Calculated properties

[DFT-r2SCAN] Ga₂GeV₁₂S₂₄ [Imm2]: me* = 2.80 m0
[DFT-r2SCAN] Gd₃BiO₇ [P1̄], Bi/Gd site exchange, charge: 0: ΔE for site exchange of a nearby atom pair = 0.88 eV
[DFT-r2SCAN] Li₃MnO₃ [P4₂/mnm]: ΔEf = -2.1 eV/atom
[r²SCAN+rVV10] Tl3TaS2 [P-6m2]: net magnetization = 0.0 μB per atom
[r²SCAN shifted to the HSE06 gap] delta′-SrSiO3 [P21/c]: n∞ = 1.66, optical permittivity ε_opt = 2.76, refractive index at a wavelength of 589 nm = 1.67, static electronic birefringence = 0.003, birefringence Δn at 589 nm = 0.003, constringence = 69; vs experimental value: SrSiO3 (monoclinic): refractive index 1.637 (at 589 nm, larger of two listed indices)
[r²SCAN+rVV10 with HSE06 band edges] PtSe₂/MoₓW₁₋ₓTe₂ (x = 0.75) bilayer: CBM of PtSe₂ relative to Mo₀.₇₅W₀.₂₅Te₂ = -0.286 eV
[DFT-r2SCAN] Y₃CuGeS₇ [P6₃]: net magnetization = 0.0 μB per atom
[r²SCAN with HSE06 band edges] RbOH·H₂O [Cmc2₁], substitutional Ca on the Rb site (Ca_Rb), Δμ at the growth limit of lowest defect ΔHf: defect formation energy of the +1 charge state for EF at the valence band edge = -2.19 eV, defect formation energy of the 0 charge state for EF at the valence band edge = 3.80 eV, defect formation energy of the -1 charge state for EF at the valence band edge = 10.17 eV
[r²SCAN+rVV10] Bi₂Ge₃Se₆ [R3m]: dν/dP of the highest-wavenumber mode = 3.4 cm-1/GPa, −∂ln ν/∂ln V for the topmost phonon mode = 0.44, lowest Grüneisen parameter among modes from 50 cm-1 upward = -0.39, B0 = 30 GPa
[DFT-HSE06] LiAgAlInS₄ [I4̄], +0.75% shear, axes [001] and [100]: computed lowest direct band-gap energy E_dir = 3.078 eV, strain energy = 0.114 meV/atom, shearing stress = 0.220 GPa
[r²SCAN with HSE06 band edges] rutile HfO₂ [P4₂/mnm], substitutional Ta on the Hf site (Ta_Hf): ε(2-/3-) − Ev = 5.21 eV, Ec − ε(2-/3-) = 0.42 eV
[DFT-r2SCAN] Rb₄RuO₅ [C2] (remark: has imaginary modes): most negative phonon frequency = -32 cm-1, largest phonon frequency in the Brillouin zone = 773 cm-1, frequency of the highest longitudinal optical (LO) mode at the Γ point = 773 cm-1